First-principles data

Compound & Space group & Functional & Result \\
\hline
HgAlSiSb3 & Pm & r2SCAN+rVV10 & unit cell volume 2002 Å³; number of atoms in the cell 72; volume per atom 27.80 Å³ \\
PtAl$_{2}$In$_{2}$Ga & No. 115 & PBEsol & volume of the unit cell 121.3 Å³; number of formula units Z 1; volume per atom 20.21 Å³ \\
InGaPAs & No. 6 & r²SCAN & cell volume V 193.4 Å³; number of formula units Z 2 \\
TaRuGe & No. 62 & PBEsol & cell volume (12 atoms) 181.4 Å³; volume per atom 15.12 Å³ \\
Rh$_{7}$CuGe$_{8}$ & No. 6 & r²SCAN & unit-cell volume 242.6 Å³; number of formula units Z 1 \\
TaNb3Si2C6 & P3m1 & PBE & cell volume (12 atoms) 156.0 Å³ \\
arsenopyrite-type FeSbS & - & PBEsol & cell volume V 191.6 Å³; number of formula units Z 4; volume per atom 15.97 Å³ \\
Fe$_{13}$Si$_{3}$ & No. 221 & r²SCAN & unit cell volume (16 atoms) 181.0 Å³ \\
Mg2VI6 & C2/m & r2SCAN+D3(BJ) & unit cell volume 607.3 Å³; number of formula units Z 2 \\
Hf$_{2}$ZrWC$_{4}$ & No. 12 & PBEsol & volume of the unit cell 187.7 Å³; number of atoms in the cell 16 \\
Tl$_{3}$AlGa$_{2}$Se$_{5}$Te & No. 8 & r2SCAN+D3(BJ) & volume of the conventional unit cell (Z = 2) 687.3 Å³ \\
W$_{2}$O$_{3}$I$_{2}$F$_{2}$ & No. 12 & r2SCAN+D4 & unit cell volume 349.2 Å³; number of formula units Z 2 \\
Fe$_{2}$CoNi & No. 123 & PBEsol & cell volume (4 atoms) 43.95 Å³; volume per atom 10.99 Å³ \\
K5O & Cmcm & r²SCAN & conventional cell volume (Z = 4) 1230 Å³ \\
C$_{9}$H$_{3}$Cl$_{2}$NO$_{2}$S & No. 15 & HSE06+D3 & unit-cell volume 1945 Å³; number of formula units Z 8; volume per atom 13.51 Å³ \\
Mg$_{2}$SeS & No. 115 & r²SCAN & volume of the conventional unit cell 97.72 Å³; number of formula units Z 1; volume per atom 24.43 Å³ \\